Calculated properties

Formula & Space group & System & Method & Remark & Result \\
\hline
ScZrOs2 & Fm-3m, no. 225 & (1 1 1) surface & DFT-r2SCAN & - & surface formation energy 2.75 J/m^2 \\
La2ZrS5 & Pnma, no. 62 & single point on the r2SCAN geometry & PBEsol-1/2 & - & calculated direct band gap 2.44 eV \\
melt-quenched amorphous 66SiO2–29.3MgO–4.7B2O3 (mol%) & - & - & r2SCAN with HSE06's shift & a learned potential made the glass & calculated optical gap E_opt from Tauc extrapolation 6.449 eV; refractive index at a wavelength of 633 nm 1.549 \\
Ru(0001)–Na2O(111) interface & - & - & r2SCAN+rVV10 & this method failed a lab check: a work of adhesion's change between two substrates & work of interfacial separation per unit area 0.660 J/m^2; work of adhesion (capped at twice the metal surface energy) 0.662 J/m^2; Young contact angle θY 143 deg \\